Formula & Space group & Method & Result \\
\hline
tetragonal BiOI & P4/nmm & MACE-MPA-0+D3(BJ) (machine-learned potential) & unit cell volume (Z = 2) 143.9 Å³ \\
Na & Im-3m & DFT (PBE) & conventional cell volume (2 atoms) 74.97 Å³; volume per atom 37.49 Å³ \\
HfCrNi6 & Pmm2, no. 25 & PET-OMat-S (machine-learned potential) & unit cell volume 95.18 Å³; number of atoms in the cell 8; volume per atom 11.90 Å³ \\
ordered Hf0.5Zr0.5N & P4/mmm, no. 123 & rSCAN & volume of the unit cell 46.92 Å³; number of atoms in the cell 4 \\
TiPdGe & F-43m, no. 216 & r2SCAN meta-GGA & unit cell volume 207.6 Å³; number of formula units Z 4; volume per atom 17.30 Å³ \\
La6Co5GeC5 & Pmmm, no. 47 & r2SCAN meta-GGA & volume of the conventional unit cell 316.5 Å³; number of formula units Z 1; volume per atom 18.62 Å³ \\
HfIr5Al4 & P4/mmm & DFT (PBEsol) & cell volume V 140.6 Å³; number of atoms in the cell 10 \\
HfSnO4 & Pnc2, no. 30 & DFT (PBE) & volume of the conventional unit cell (Z = 2) 148.8 Å³ \\